| Compound | Space group | Method | Result |
|---|---|---|---|
| Ag14AuBi | Amm2 | r²SCAN | ρλ product along the least favorable axis 15.5 ×10⁻¹⁶ Ω m² |
| V₄Mn₅Si | P4/mmm, tetragonal | r²SCAN | ρλ product along the least favorable axis 36.3 ×10⁻¹⁶ Ω m²; degree of spin polarization of the current 75 % |
| MgSc₂NbN₄ | P2/m, monoclinic | r²SCAN | ρλ product along the least favorable axis 23.3 ×10⁻¹⁶ Ω m² |
| Mg₄ZnIn₇ | P-3m1, trigonal | r²SCAN | ρλ product along the least favorable axis 20.0 ×10⁻¹⁶ Ω m² |
| LaYAlSi | Amm2, orthorhombic | r²SCAN | ρλ product along the least favorable axis 39.0 ×10⁻¹⁶ Ω m²; degree of spin polarization of the current 29 % |
| Cu3Ag | P4/nmm | r²SCAN | ρλ product along the least favorable axis 8.55 ×10⁻¹⁶ Ω m² |
| Sc₈C₃O | R-3m, rhombohedral | r²SCAN | ρλ product along the least favorable axis 73.1 ×10⁻¹⁶ Ω m² |
| Zr4RhPt | I422 | r²SCAN | ρλ product along the least favorable axis 15.9 ×10⁻¹⁶ Ω m² |
| Y₄RhPd₃ | Pmm2, orthorhombic | r²SCAN | ρλ product along the least favorable axis 30.8 ×10⁻¹⁶ Ω m² |
| Pd₁₂Au₃Sn | P4/mmm, tetragonal | r²SCAN | ρλ product along the least favorable axis 11.9 ×10⁻¹⁶ Ω m² |
| CaC2-type lutetium dicarbide | I4/mmm, tetragonal | r²SCAN | ρλ product along the least favorable axis 11.7 ×10⁻¹⁶ Ω m² |
| TiCuSi₂ | P4/nmm, tetragonal | r²SCAN | ρλ product along the least favorable axis 16.0 ×10⁻¹⁶ Ω m² |
| La₂CoNi | R3m, rhombohedral | r2SCAN+rVV10 | ρλ product along the least favorable axis 33.9 ×10⁻¹⁶ Ω m² |
| Ti₄FeRu₅ | P4/mmm, tetragonal | r²SCAN | ρλ product along the least favorable axis 44.2 ×10⁻¹⁶ Ω m² |
| TbMn₆Ge₆ | P6/mmm, hexagonal | r²SCAN | ρλ product along the least favorable axis 91.6 ×10⁻¹⁶ Ω m² |
| Ta2MoMn | Pmma | r²SCAN | ρλ product along the least favorable axis 12.8 ×10⁻¹⁶ Ω m² |
| SrSb₅ | C2/m, monoclinic | r2SCAN+rVV10 | ρλ product along the least favorable axis 32.6 ×10⁻¹⁶ Ω m² |
| Ca₅InSn₄ | P4/mmm, tetragonal | r²SCAN | ρλ product along the least favorable axis 81.4 ×10⁻¹⁶ Ω m² |
| NbVNiIr | Pmmm, orthorhombic | r²SCAN | ρλ product along the least favorable axis 11.9 ×10⁻¹⁶ Ω m² |
| Ta₃Nb₆Rh | P2₁/m, monoclinic | r²SCAN | ρλ product along the least favorable axis 12.5 ×10⁻¹⁶ Ω m² |
| La₄Mg₇Si₆ | C2/m, monoclinic | r²SCAN | ρλ product along the least favorable axis 75.4 ×10⁻¹⁶ Ω m²; degree of spin polarization of the current -4 % |
| CrNiB | C2/m | r²SCAN | ρλ product along the least favorable axis 41.1 ×10⁻¹⁶ Ω m² |
| Ti6MnSe2 | P-62m | r²SCAN | ρλ product along the least favorable axis 37.5 ×10⁻¹⁶ Ω m²; degree of spin polarization of the current 32 % |
| V₆Cr₅Ga | Immm, orthorhombic | r²SCAN | ρλ product along the least favorable axis 14.3 ×10⁻¹⁶ Ω m²; degree of spin polarization of the current -30 % |